First-principles data

[r2SCAN+U] Rb2Pu3O8(SeO3)2 (P-1, No. 2): electron occupation of the 4p subshell per rubidium atom = 6.0, rubidium 4p band centre (filled states only, valence band top at zero) = -9.00 eV, electron occupation of the 6d subshell per plutonium atom = 1.6, plutonium 6d band centre (filled states only, valence band top at zero) = -3.71 eV, electron occupation of the 5f subshell per plutonium atom = 4.8, plutonium 5f band centre (filled states only, valence band top at zero) = -2.04 eV
[DFT (r2SCAN)] Mn4OsPd3 (I4mm, No. 107): mass per unit volume = 10.53 g/cm^3, E_compound − E_competing phases = 222 meV/atom, atomization energy per atom = 4.38 eV per atom, density of states at the Fermi energy = 0.56 per eV per atom
[DFT (r2SCAN)] Ga2Sn2Se5 (Pna21): r2SCAN gap without SOC = 1.58 eV
[r2SCAN+rVV10] LaGaSe2 (Pm, No. 6): largest phonon frequency in the Brillouin zone = 242 1/cm, highest LO phonon frequency at Γ = 239 1/cm, average phonon frequency = 130 1/cm, Debye characteristic temperature from the first moment of the phonon spectrum = 250 K, largest phonon band gap = 22 1/cm, ZPE = 24.2 meV/atom
[HSE06 with spin–orbit coupling] Ag3InAl2Se6 (I-4, No. 82), holes in the valence band: Seebeck coefficient (1e+18 cm⁻³ doping, 300 K) = 501 uV/K, Seebeck coefficient (1e+19 cm⁻³ doping, 300 K) = 310 uV/K, Seebeck coefficient (1e+20 cm⁻³ doping, 300 K) = 152 uV/K, Seebeck coefficient (1e+21 cm⁻³ doping, 300 K) = 64 uV/K
[DFT (r2SCAN)] Ba4SrIr3O12 (C2/m, No. 12): density of states at the Fermi level = 0.34 per eV per atom
[r2SCAN+rVV10] ordered Ag2Al0.5Ga0.5 (P321, No. 150): heat of formation = -0.04 eV per atom
[hybrid DFT (HSE06)] NbCu2Au15In2 (Pm, No. 6): net magnetic moment μ = 0.00 μB per atom
[r2SCAN with spin–orbit coupling] Sr2In2O5 (C2/m, No. 12), mobile electrons: Seebeck coefficient (1e+18 cm⁻³ doping, 300 K) = -336 uV/K, Seebeck coefficient (1e+19 cm⁻³ doping, 300 K) = -154 uV/K, Seebeck coefficient (1e+20 cm⁻³ doping, 300 K) = -43 uV/K
[DFT (r2SCAN)] Pt2MnAl (P4/mmm, No. 123): platinum 5d density of states at the Fermi energy per eV per platinum atom = 0.12, manganese 3d density of states at the Fermi energy per eV per manganese atom = 0.15, aluminum 3p density of states at the Fermi energy per eV per aluminum atom = 0.16
[r2SCAN+rVV10] Sr2Pd2Bi (Immm): mean Bader atomic volume of strontium = 19.6 Å³, mean Bader atomic volume of palladium = 26.9 Å³, mean Bader atomic volume of bismuth = 35.7 Å³
[DFT (r2SCAN)] Mg2ZnN2 (I4/mmm), at 300 K: phonon frequency at which cumulative κ_lat reaches 50% of the total = 97 1/cm, phonon frequency at which cumulative κ_lat reaches 90% of the total = 309 1/cm